Calculated properties

The (01$\bar{1}$2) surface plane of ZnInGaO$_{4}$ (R3m, #160) (terminated by half a layer of In, with O beneath) was studied in r2SCAN, where its avg. surface energy γ$_{s}$ equals 1.63 J m-2 and its mean tensile surface stress averaged over in-plane directions equals -0.6 N/m. Within r2SCAN, the (0 0 1) surface plane of Ce$_{4}$Tm$_{11}$S$_{22}$ (C2/m, #12) (S-terminated, with S and Tm beneath and, on the other side, S-terminated, with S and 2 S beneath) is found to have an avg. surface energy γ$_{s}$ of 0.75 J m-2 and a mean tensile surface stress averaged over in-plane directions of 1.8 N/m. Within r2SCAN, the (1 0 0) surface plane of W$_{3}$Mo (Fm$\bar{3}$m, #225) (terminated by half a layer of WMo, with 2 W beneath) is found to have an avg. surface energy γ$_{s}$ of 4.13 J m-2 and a mean tensile surface stress averaged over in-plane directions of 2.7 N/m. The (10-11) surface of Pd3CuAl4 (R3) (ending in PdAl over PdAl and CuAl and, on the other side, ending in PdAl over CuAl) was studied in r2SCAN, where its avg. surface energy γ$_{s}$ equals 1.57 J m-2 and its mean tensile surface stress averaged over in-plane directions equals 1.5 N/m.